BaF₆Ga (space group R-3m, no. 166) by DFT-r2SCAN => Curie temperature 92 K, magnetic ordering temperature in the mean-field approximation 164 K, TCW 164 K, energy width of the spin-wave spectrum 947 meV